First-principles data

Task: estimate the PBEsol+DMFT result for TiTa5C3 (R3).
Answer: Sommerfeld constant 9.909 mJ/(mol K²)

Q: What does PBEsol+DMFT give for TiIrGe (P-6m2)?
A: The Sommerfeld constant is 5.433 mJ/(mol K²).

Q: What does PBEsol+DMFT give for Ca2GaNRh (P4/mmm)?
A: The Sommerfeld constant is 6.070 mJ/(mol K²).

Task: estimate the PBEsol+DMFT result for Zr2NbAu (P4/mmm).
Answer: Sommerfeld constant 10.356 mJ/(mol K²)

Task: estimate the PBEsol+DMFT result for a (110) slab of Co2YZr (P4/mmm) (4.5 Å film).
Answer: Sommerfeld constant 14.524 mJ/(mol K²)

Task: estimate the PBEsol+DMFT result for GaNb4Te8 (F-43m).
Answer: Sommerfeld constant 27.98 mJ/(mol K²)

Q: What does PBEsol+DMFT give for AlCu2Ti (Fm-3m)?
A: The Sommerfeld constant is 4.444 mJ/(mol K²).

Task: estimate the PBEsol+DMFT result for Y2FeAg (P4/mmm).
Answer: Sommerfeld constant 10.256 mJ/(mol K²)

Q: What does PBEsol+DMFT give for HfHg3Ti2 (P4/mmm)?
A: The Sommerfeld constant is 5.574 mJ/(mol K²).

Task: estimate the PBEsol+DMFT result for Hf2N4NbZr (P4/mmm).
Answer: Sommerfeld constant 6.952 mJ/(mol K²)

Q: What does PBEsol+DMFT give for Ta4TiC2N3 (P3m1)?
A: The Sommerfeld constant is 15.60 mJ/(mol K²).

Q: What does PBEsol+DMFT give for In3Rh (P4_2/mnm)?
A: The Sommerfeld constant is 1.900 mJ/(mol K²).

Q: What does PBEsol+DMFT give for the (101) surface of ScNi2Cu4 (I4/mmm) (3.7 Å film)?
A: The Sommerfeld constant is 9.317 mJ/(mol K²).

Task: estimate the PBEsol+DMFT result for SrPdS2O (Cmcm).
Answer: Sommerfeld constant 8.440 mJ/(mol K²)

Q: What does PBEsol+DMFT give for LiNi4Sb2 (R-3m)?
A: The Sommerfeld constant is 17.262 mJ/(mol K²).

Q: What does PBEsol+DMFT give for NiSiY (I4_1md)?
A: The Sommerfeld constant is 5.076 mJ/(mol K²).